{"formula": "CaZr4Zn5", "sg": "P4/mmm", "xc": "DFT (r2SCAN)", "Ca 3d partial density of states at the Fermi level per eV per Ca atom": 0.33, "Zr 4d partial density of states at the Fermi level per eV per Zr atom": 0.39, "Zn 3d partial density of states at the Fermi level per eV per Zn atom": 0.006}